Computed values

Calculations on GeTiO₄ in No. 4 with GGA-PBEsol yield a cell volume (12 atoms) of 223.7 Å³ and a volume per atom of 18.64 Å³.

Calculations on magnesium sulphide (MgS) in No. 186 with CHGNet 0.3.0 (machine-learned potential) yield a cell volume V (Z = 8) of 369.2 Å³.

With r2SCAN+rVV10, we obtain for LaNaTe₂ in No. 141 a unit-cell volume of 546.9 Å³ and a number of atoms in the cell of 16.

With GGA-PBE, we obtain for titania (TiO₂) in No. 137 a unit cell volume of 61.22 Å³ and a number of formula units Z of 2.

Calculations on BiZn₂ScO₆ in No. 146 with GGA-PBEsol yield a unit cell volume (hexagonal axes, Z = 3) of 348.6 Å³.

With GGA-PBEsol, we obtain for Mo2RuNi in P4/mmm a cell volume (4 atoms) of 54.02 Å³.

Calculations on Al₆Cu₃Co in No. 156 with SevenNet-0 (machine-learned potential) yield a conventional cell volume (10 atoms) of 145.3 Å³.

With r2SCAN+D3(BJ), we obtain for MoW₂S₄Te₂ in No. 8 a unit-cell volume (18 atoms) of 366.9 Å³.

Calculations on NbTi₂P in No. 63 with r²SCAN yield a volume of the conventional unit cell (Z = 4) of 249.0 Å³ and a volume per atom of 15.56 Å³.

Calculations on InAu₂Pr in No. 225 with PET-OMat-S (machine-learned potential) yield a unit-cell volume (Z = 4) of 369.5 Å³ and a volume per atom of 23.09 Å³.

Calculations on Sn₄MgSeTe₄ in No. 107 with GGA-PBE yield a conventional cell volume of 617.5 Å³ and a number of formula units Z of 2.

Calculations on GaInNb₄C₂ in No. 187 with MACE-MPA-0 (machine-learned potential) yield a cell volume V of 124.1 Å³ and a number of formula units Z of 1.